Calculated properties

With DFT (PBEsol), we obtain for Ga4AlInN2As4 in P1 a calculated band gap of 0.00 eV. Calculations on a fluorine-for-oxygen substitution in amorphous Sn33.33O66.67 (mean over sites, Fermi level at the valence band's top, against F2 molecules and O2 molecules) with r2SCAN meta-GGA (remark: the same calculation in HSE06 failed its lab check; a learned potential made the glass; only 1 of 6 sites gave a value) yield a formation energy (charge 0) of -0.47 eV. Calculations on Ni(H3PO4)2(H2PO4)2 in P-1 with HSE06 hybrid DFT yield a calculated least direct gap of 6.16 eV. Calculations on ScNiIrSi3 (scandium nickel iridium silicide) in I4/mmm with r2SCAN meta-GGA yield a resistivity times mean free path along worst axis of 29.2 ×10⁻¹⁶ Ω m². Calculations on SrAu2S4 (strontium gold sulfide) in I41/a (at 600 K) with r2SCAN meta-GGA yield a median free path (heat carriers) of 54 nm, a median speed (heat carriers) of 2.0 km/s and a median lifetime (heat carriers) of 24 ps. With r2SCAN meta-GGA, we obtain for amorphous Si0.43Y0.3Al0.27O0.858N0.572 (remark: a learned potential made the glass) a calculated gap with tail states of 3.262 eV. With r2SCAN meta-GGA, we obtain for intermetallic CuGaAl4 in I41/amd a colour CIELAB (L*) of 84, a colour CIELAB (a*) of -5, a colour CIELAB (b*) of -10 and a colour CIELAB (C*) of 12. Calculations on LiCu2PdCl6 (lithium copper palladium chloride) in P1 with r2SCAN meta-GGA yield a volume of 21.4 Å³/atom.